Simulation summary

r²SCAN+rVV10 gives the phosphorene monolayer/RuAl (110) interface (remark: the sheet didn't stay whole) a work of adhesion W_adh for rigid separation of 3.949 J/m², an interfacial separation d_int of 2.086 Å, a work function Φ of the contact of 4.864 eV and an E_vac(with sheet) − E_vac(without sheet) of -0.459 eV.
r²SCAN+rVV10 predicts that the MoS2 monolayer/Tl (0001) interface has a work of adhesion W_adh for rigid separation of 0.498 J/m², an interfacial separation d_int of 3.06 Å, a work function Φ of the contact of 3.56 eV and an E_vac(with sheet) − E_vac(without sheet) of 0.902 eV.
r²SCAN+rVV10 gives monolayer WSSe (S side down) on CoSi2(111) a work of adhesion W_adh for rigid separation of 0.375 J/m², an interfacial separation d_int of 3.097 Å, a work function Φ of the contact of 5.287 eV and an E_vac(with sheet) − E_vac(without sheet) of -0.877 eV.
r²SCAN+rVV10 predicts that monolayer SnSe on Os(10-10) (remark: the sheet didn't stay whole) has a work of adhesion W_adh for rigid separation of 3.302 J/m², an interfacial separation d_int of 1.986 Å, a work function Φ of the contact of 5.178 eV and an E_vac(with sheet) − E_vac(without sheet) of -0.837 eV.